First-principles data

compound; space group; theory; result
CoPt2; Cmcm; r²SCAN; volume of the unit cell (12 atoms) 170.4 Å³
HfZrC; Pmn21; HSE03; "volume of the unit cell 100.3 Å³; number of formula units Z 2"
Tl3Zn2VF9; P-3m1; r²SCAN+U; "volume of the unit cell 213.5 Å³; number of formula units Z 1; volume per atom 14.23 Å³"
KPaTiO5; C2/c; r²SCAN; "volume of the unit cell 537.0 Å³; number of formula units Z 4; volume per atom 16.78 Å³"